Computed values

formula  symmetry  method  net magnetic moment [μB per atom]
intermetallic TiNi5Pt6  C2/m, monoclinic  r²SCAN  0.4